Computed values

CdSnAsP [Cc, #9], holes by HSE06+SOC => maximum PF/τ at 300 K 8.1 ×10¹⁰ W/(m K² s), maximum PF/τ at 600 K 29 ×10¹⁰ W/(m K² s), maximum PF/τ at 900 K 56 ×10¹⁰ W/(m K² s)
LiScO2 [I41/amd, #141] by the study of doping limits (r2SCAN+rVV10, against HSE06's band edges) => n-type Fermi-level pinning position below the conduction band edge 0.198 eV, p-type Fermi level limit above E_v 1.29 eV
Nd2AlO3N [I4mm] by r2SCAN => wavenumber of the most intense infrared band 191 cm⁻¹, integrated intensity of the strongest infrared absorption band 2365 km/mol, total integrated IR intensity 7693 km/mol, wavenumber of the highest-lying longitudinal polar phonon 751 cm⁻¹
Cr4As3 (20-1) surface [Cm, #8], top layer a half layer of Cr, then CrAs by r2SCAN => electron work function 4.28 eV
RhPt2Mg3 [P4/mmm] by HSE06 => lowest optical-branch frequency at the BZ center (negative for an imaginary mode) 85.89 cm⁻¹
Ca2ZnO2Br2 [I4/mmm, #139] by r2SCAN+rVV10 shifted to the HSE06 gap => direct optical absorption onset E_onset at 1 μm⁻¹ 5.91 eV, calculated absorption threshold measured from the band-gap energy 2.48 eV, direct optical absorption onset E_onset at 10 μm⁻¹ 6.13 eV, optical absorption coefficient for vertical transitions at a wavelength of 589 nm 0.00 per μm, ideal solar conversion efficiency of a 0.5 micron thick PV cell without phonon-assisted absorption 0.0 %
Ca(OH)2 [P21/c, #14] by r2SCAN => one-dimensional r.m.s. amplitude of vibration of calcium atoms at 0 K 0.049 angstrom, one-dimensional r.m.s. amplitude of vibration of oxygen atoms at 0 K 0.065 angstrom, one-dimensional r.m.s. amplitude of vibration of hydrogen atoms at 0 K 0.140 angstrom
YNiBi [P63/mmc, #194] by LDA => ΔH_f -0.62 eV/atom
CaCuGa [C2/m, #12] by r2SCAN => shear modulus 31.1 GPa, Young's modulus E 79.6 GPa, Poisson's ratio 0.28, density 4.91 g/cc, bulk modulus 59.3 GPa, universal anisotropy index A^U 0.68
Ba2MgSi2O7 [P-421m, #113], silicon on the magnesium site (Si_Mg) by r2SCAN with HSE06 band edges (remark: further charges may be stable) => emission linewidth at 300 K for hole capture by the 0 charge state 0.87 eV
KLiNpTe3 [P21/m, #11] by r2SCAN+rVV10 => zz component of the K electric-field-gradient tensor in its principal axis system 0.40 ×10²¹ V/m², quadrupole asymmetry parameter for potassium 0.77, magnitude of C_Q(K) 0.577 MHz, highest ν_NQR(K) 0.316 MHz, zz component of the Li electric-field-gradient tensor in its principal axis system 0.029 ×10²¹ V/m², quadrupole asymmetry parameter for lithium 0.94
AuAgSb4 [P2/m, #10] by PBEsol => lowest optical-branch frequency at the BZ center (negative for an imaginary mode) 58.50 cm⁻¹
C19H10BrCl3O [P-1, #2] by r2SCAN+rVV10 => ΔE_hull 242 meV per atom, E_coh 5.27 eV/atom, density 1.78 g/cc
MnSO4·H2O [C2/c] by r2SCAN+U shifted to the HSE06 gap => refractive index at 49° from [001] at a wavelength of 589 nm 1.59, index of refraction for b-polarized light (589 nm) 1.61, n(589 nm) at 24° from the a axis 1.65; vs lab value: refractive index 1.562 (szmikite, at 589 nm)
CeYZn2As2O2 [P4mm] by r2SCAN => J_s 0.082 T
Ba(O2)2 [C2/c, #15] by r2SCAN => density 4.63 g/cc, energy above the convex hull of competing phases 58 meV per atom, E_coh 3.89 eV/atom